Calculated properties

## AgBiSe2 (space group P3m1)
PBE+D3 results
calculated smallest valence-to-conduction band gap at the same k-point: 1.091 eV

## O3-lithium cobalt oxide (112̄0) surface, 8.4 Å thin film
LAK results
calculated smallest valence-to-conduction band gap at the same k-point: 0.573 eV